Calculated properties

Within derived from HSE06, and from the study of a defect (r²SCAN+rVV10, against HSE06's band edges), substitutional antimony on the tellurium site in BeHgTe₂ in I4̄2d is found to have a distance of the dopant's acceptor level from the nearer band edge of 0.13 eV.